Calculated properties

At the r2SCAN+rVV10 level, a-Se0.64Sb0.25Ge0.11 (remark: a learned potential made the glass) shows an electronic dielectric constant of 8.59 and a static dielectric constant of 22.4. At the HSE06+SOC level, negative charge carriers (e⁻) in Cu2In2Te3S (C2) shows a Seebeck coefficient at 900 K (doping 1e+18 per cm³) of -384 μV/K, a Seebeck coefficient at 900 K (doping 1e+19 per cm³) of -213 μV/K and a Seebeck coefficient at 900 K (doping 1e+20 per cm³) of -132 μV/K. At the r²SCAN level, Zn2SnGeAs4 (I-4) (for T = 600 K) shows a frequency below which heat is carried in 100 nm grains (50%) of 57 cm-1 and a frequency below which heat is carried in 100 nm grains (90%) of 126 cm-1. According to WC, neutral V_Cd (site 5 of 6) in Cd8S7Se (Pmm2) (32-site supercell) has a theoretical widest gap near the Fermi level of 1.069 eV and a theoretical gap between filled and empty levels of 0.000 eV. According to r²SCAN, MgBeS2 (I-42d) (for T = 600 K) has a cubic forces at classical thermal displacements percent of harmonic of 25, a four phonon percent of heat carrying phonons scattering of 11 and a tunnelling percent of conductivity of 3. According to HSE06, KEuS2 (R-3m) has a theoretical band gap of 1.1 eV. According to PBEsol, Cd4Se3Te (Cm) has a lowest optical phonon at the zone centre (negative if imaginary) of 28.89 cm⁻¹. At the r²SCAN level, TeO3 (tellurium trioxide) (P-1) shows a formation energy of -0.7 eV/atom. Experimentally, TeO3 (R-3c) has a formation enthalpy of -348 kJ/mol, or -0.902 eV/atom (298 K). According to r2SCAN+rVV10, Gd2Cl5 (P2_1/m) has an other spins edge below the valence band top of 3.48 eV and an other spins edge above the conduction band bottom of 0.52 eV. At the PBEsol level, CoPd (P2_1/m) shows a volume of 13 Å³/atom. At the PET-OMAD-S (machine-learned potential) level, InGa2Al2As5 (Imm2) shows a shear modulus (Hill average) of 33.11 GPa, a Young's modulus (Hill average) of 84.26 GPa, a Poisson's ratio (Hill average) of 0.272, a Vickers hardness (empirical estimate) of 5.000 GPa, a longitudinal speed of sound in a polycrystal of 4.714 km/s and a transverse speed of sound in a polycrystal of 2.636 km/s. At the r2SCAN+U level, Tl2CuMnCl6 (I4/m) shows an electron density of states mass of 2.9 m_e, an effective density of conduction states at 300 K of 1.2e+20 per cm³, a distance to the next conduction band of its spin of 3.71 eV, a distance to the conduction bottom of the other spin of 3.08 eV, a hole mass of 0.89 m_e and a hole density of states mass of 1.0 m_e. According to r²SCAN, Ti2FePtSb2 (I-42d) has a largest shear thickness coupling k2 of 12.4 %, a largest clamped film e31f of 2.25 C/m² and a largest harvesting figure of 16.1 GPa. According to r2SCAN+rVV10, pyrope (Mg3Al2Si3O12) has a theoretical least direct gap of 6.10 eV. When Mg3Al2Si3O12 (Ia-3d) is measured, the band gap is 8.7 eV (pyrope, 300 K, normal-incidence specular reflectance). At the r2SCAN+rVV10 shifted to the HSE06 gap level, KAuUTe3 (Cmcm) shows a theoretical onset above band gap of 0.42 eV, a direct absorption at 589 nm of 8.4 per μm and an efficiency of an ideal solar cell 0.5 μm thick by direct absorption of 20.9 %. At the r2SCAN+rVV10 level, PbVO3Cl (Pnma) (for T = 300 K) shows a lattice thermal conductivity of 2.0 W/(m K), an isotopically pure lattice thermal conductivity of 2.0 W/(m K), a lattice thermal conductivity in 100 nm grains of 1.8 W/(m K), a lattice thermal diffusivity of 0.92 mm²/s, an isochoric heat capacity of 2.13 MJ/(m³ K) and a heat capacity weighted anharmonic linewidth percent of frequency of 4.4. According to PBEsol, Sn2GeSi (Pmm2) has a lowest optical phonon at the zone centre (negative if imaginary) of 48.53 cm⁻¹. At the r2SCAN+rVV10 level, AsP3 (Cm) shows a hole mass (normal to the bc plane) of 0.19 m_e, a hole mass (along c) of 2.8 m_e and a hole mass (along b) of 2.9 m_e. At the r²SCAN level, Zr2Ti5Co2Ni (P4/mbm) shows a nearest neighbours (Ti–Co) of 2.43 Å, a nearest neighbours (Ti–Ni) of 2.62 Å and a nearest neighbours (Zr–Co) of 2.81 Å. At the PET-MAD-S 1.6+D3(BJ) (machine-learned potential) level, KBeSb (P-6m2) shows a lowest optical phonon at the zone centre (negative if imaginary) of 101.9 cm⁻¹, a mean lattice thermal conductivity at 300 K of 8.738 W/(m K), a lattice thermal conductivity across the c axis at 300 K of 11.84 W/(m K), a lattice thermal conductivity along the c axis at 300 K of 2.534 W/(m K) and a mean lattice thermal conductivity at 300 K with a single isotope of each element of 8.889 W/(m K). At the HSE06 level, interstitial Li in Mo2O4(P2O7) (Pnma) (remark: further charges may be stable) shows a transition level above valence band (+1/0) of 3.54 eV and a transition level below conduction band (+1/0) of 0.68 eV. According to r2SCAN+SOC, p-type transport in Sr2La2O5 (Cmce) has a Seebeck coefficient at 900 K (doping 1e+18 per cm³) of 791 μV/K, a Seebeck coefficient at 900 K (doping 1e+19 per cm³) of 593 μV/K, a Seebeck coefficient at 900 K (doping 1e+20 per cm³) of 395 μV/K and a Seebeck coefficient at 900 K (doping 1e+21 per cm³) of 202 μV/K. At the r²SCAN level, YMgSi (Pnma) shows a formation energy of -0.6 eV/atom. According to r²SCAN, CuScSnS3 (P2_1/m) has a bulk modulus of 49 GPa. At the r²SCAN level, Ta5Co (Cmmm) shows a magnetisation of 0.090 T and a spin polarisation at Fermi level of 14 %. At the r²SCAN level, HoPt2In (P6_3/mmc) shows a reflectance (450 nm) of 45 %, a reflectance (550 nm) of 49 %, a reflectance (633 nm) of 56 % and a reflectance (650 nm) of 57 %. According to r²SCAN, HgScPuO6 (P-31c) has a magnetic moment of 0.0 μB/atom. According to r²SCAN, SrTiV2O8 (C2/m) has an electron density of states mass of 1.7 m_e, an effective density of conduction states at 300 K of 5.4e+19 per cm³, a distance to the next conduction band of 0.46 eV, a hole mass of 2.4 m_e, a hole density of states mass of 3.4 m_e and an effective density of valence states at 300 K of 1.6e+20 per cm³. According to HSE06, CaZrTeO6 (P312) has a theoretical band gap of 4.6 eV. According to RPBE, Al2Mo3O12 (aluminum molybdate) (P2_1/c) has a static dielectric constant of 7. At the r2SCAN+rVV10 level, SrCaZnBi2 (Cmc2_1) shows a field gradient Vzz (Sr) of 2.53 ×10²¹ V/m², a field gradient's asymmetry (Sr) of 0.35, a quadrupole coupling size (Sr) of 18.7 MHz, a highest NQR line (Sr) of 3.08 MHz, a field gradient Vzz (Ca) of 1.00 ×10²¹ V/m² and a field gradient's asymmetry (Ca) of 0.05. At the r2SCAN+rVV10 level, Fm-3m RbCl(100) on P42/mnm SnO2(110) shows a work of separation of 0.446 J/m², a shortest distance across of 2.95 Å and an interface dipole of -0.909 eV.